First-principles data

| compound | symmetry | case | method | remark | highest-frequency Γ mode without LO–TO splitting [cm⁻¹] |
|---|---|---|---|---|---|
| RbKCa2Sb2 | #99 | - | PET-OMat-S (machine-learned potential) | without LO-TO splitting | 191 |
| CaLaIr2 | #225 | - | HSE06 | without LO-TO splitting | 222 |
| NaLiSrBr4 | #8 | pressure: 4 GPa | PET-OMAD-S (machine-learned potential) | without LO-TO splitting | 283 |
| ZrTi2Se6 | #148 | +3% equibiaxial strain in (0001) | rVV10 | without LO-TO splitting | 244 |
| Co2MnAl4 | I4mm | - | MACE-MPA-0 (machine-learned potential) | not the ground state; doubtful: it relaxed to a cell whose proportions differ from the given one's by over 8%; without LO-TO splitting | 324 |
| Sc3GaAlN5 | #160 | under uniaxial strain of +3% in the [0001] direction, other dimensions fixed | PBEsol | without LO-TO splitting | 722 |
| EuSnSbO6 | #149 | - | r2SCAN | without LO-TO splitting | 667 |
| KCaTa2O6 | #65 | - | SevenNet-0 (machine-learned potential) | without LO-TO splitting | 702 |
| Fe6AlGaSi4 | I4/mmm | +1.5% uniaxial strain along [001] | PBEsol | without LO-TO splitting | 426 |
| CaAuF5 | #2 | +1% (001) biaxial strain, out-of-plane dimension fixed | r2SCAN | without LO-TO splitting | 604 |
| Na2PbI4 | #65 | +2.4% equibiaxial strain in (001) | PBEsol | without LO-TO splitting | 153 |
| GaAl3N3As | #6 | - | r2SCAN | without LO-TO splitting | 724 |
| alpha-BP3N6 | - | - | r2SCAN | without LO-TO splitting | 1333 |
| Rb2Na2SeTe | #99 | - | r2SCAN | without LO-TO splitting | 188 |
| La2CuAsS5 | #46 | - | r2SCAN | without LO-TO splitting | 382 |
| AuAg2 | C2/m | -2.25% biaxial strain in the (001) plane, other dimensions held | CHGNet 0.3.0 (machine-learned potential) | without LO-TO splitting | 166 |